Simulation summary

Calculations on SnHg₃S₂F₆ (P3̄m1, trigonal) with r2SCAN yield a shortest Sn–F distance of 1.98 Å and a shortest Hg–S distance of 2.38 Å. With r2SCAN, we obtain for ordered In₀.₅Ga₁.₅O₃ (Cm, monoclinic) a c-axis hole mass mh,c of 0.66 m0 and a hole mass along the b-axis of 10 m0. With r2SCAN+rVV10, we obtain for the rubidium sodium zinc bromide RbNaZnBr₄ (P2₁/m, monoclinic) a formation energy from the elements of -1.53 eV atom⁻¹. Calculations on barium molybdate (Pnma, orthorhombic) with r2SCAN yield a formation energy relative to the convex hull of 41 meV/atom, an E_coh of 5.89 eV atom⁻¹ and a density of 4.82 g cm⁻³. When BaMoO4 (scheelite, I41/a) is measured, the density is 4.975 g/cm³. Calculations on intermetallic MoRhPdPt (P4mm, tetragonal) with r2SCAN yield an incompressibility of 242 GPa. Calculations on MgRhAl4 (Pmma) with r2SCAN yield a shortest Rh–Al distance of 2.40 Å and a shortest Mg–Rh distance of 2.63 Å. With PBEsol, we obtain for the barium copper arsenide BaCu₄As₂ (R3̄m, rhombohedral) a net magnetic moment μ of 0.00 μB/atom. Calculations on a Si substitutional on N (Si_N) in pyrite-type GeN₂ (Pa3̄, cubic) with DD-RSH-CAM yield an acceptor level (-1/0) above Ev of 1.08 eV and an acceptor level (-1/0) below Ec of 3.02 eV.